Within r2SCAN, Hg₃Ni₂Te₂F₆ (space group #164) is found to have a volume of the conventional unit cell of 248.3 Å³ and a number of atoms in the cell of 13.

Within HSE06, Li₂Be(NH₂)₄ (space group #121) is found to have a unit cell volume of 227.7 Å³, a number of atoms in the cell of 30 and a volume per atom of 7.590 Å³.

NaF₂H (space group #166) was studied in PBE, where its cell volume (hexagonal axes, Z = 3) equals 151.1 Å³.

LiCrGe₂O₆ (space group #15) was studied in r2SCAN+U, where its volume of the unit cell equals 446.0 Å³ and its number of formula units Z equals 4.